DFT results

crystal, symmetry, method, calculated absorption onset energy minus bandgap [eV], threshold energy for direct absorption of 10 per micrometer [eV], absorption coefficient at 589 nm from direct transitions [per μm], η_max of an ideal 0.5 μm thick solar cell (direct transitions only) [%]
CaBiAlO4, Cmcm, r2SCAN shifted to the HSE06 gap+SOC, 0.49, 3.16, 0.00, 4.9